Simulation summary

RaCuP2O7 [P-1] by r2SCAN+U => number of electrons in occupied 3d states per Cu atom 9.2, barycentre of the filled part of the Cu 3d band referenced to the valence band edge Ev -3.07 eV, number of electrons in occupied 3p states per P atom 1.1, barycentre of the filled part of the P 3p band referenced to the valence band edge Ev -5.22 eV, number of electrons in occupied 2p states per O atom 5.1, barycentre of the filled part of the O 2p band referenced to the valence band edge Ev -2.87 eV